Computed values

Zn3HgSSe3 (Pm) / Stillinger-Weber (force field) / unit cell volume 186.2 Å³ / number of formula units Z 1
Co$_2$Ti (No. 194) / r²SCAN / unit cell volume 149.3 Å³ / number of atoms in the cell 12
PbSnBe$_2$PAs$_3$ (No. 1) / PBEsol / unit cell volume 174.5 Å³ / number of atoms in the cell 8
LaPdZnGe2 (I-4m2) / SevenNet-l3i5 (machine-learned potential) / unit cell volume (Z = 2) 196.6 Å³
AlIn$_5$As$_6$ (No. 25) / r²SCAN / unit cell volume (Z = 1) 329.3 Å³
TaAl$_2$Zn$_2$N$_5$ (No. 9) / r²SCAN / unit cell volume 464.8 Å³ / number of formula units Z 4
PrSbTe (P4/nmm) / r²SCAN (remark: doubtful: the cell isn't fully relaxed) / unit cell volume (Z = 2) 179.3 Å³ / volume per atom 29.88 Å³
Ti2V2BeC4 (P3m1) / LDA / unit cell volume 78.21 Å³ / number of formula units Z 1 / volume per atom 8.690 Å³
RuRh3 (Cmmm) / optB86b-vdW / unit cell volume 109.7 Å³ / number of atoms in the cell 8
POI$_3$ (No. 160) / optB86b-vdW / unit cell volume (hexagonal axes, Z = 3) 549.0 Å³ / volume per atom 36.60 Å³
CdZnSe2 (P-4m2) / PET-OMAD-S (machine-learned potential) / unit cell volume 100.5 Å³ / number of formula units Z 1
Tl$_2$SrSe$_2$O$_6$ (No. 12) / r2SCAN+rVV10 / unit cell volume 404.1 Å³ / number of formula units Z 2
Au3In2Bi (P63mc) / r²SCAN / unit cell volume 282.8 Å³ / number of atoms in the cell 12 / volume per atom 23.57 Å³
IrPtBaGe$_2$ (No. 119) / HSE06 / unit cell volume 217.6 Å³ / number of atoms in the cell 10 / volume per atom 21.76 Å³
NbAlRa$_2$O$_6$ (No. 225) / r²SCAN / unit cell volume (40 atoms) 530.8 Å³
Fe$_3$CrSc$_2$ (No. 194) / r²SCAN / unit cell volume (Z = 2) 180.7 Å³ / volume per atom 15.06 Å³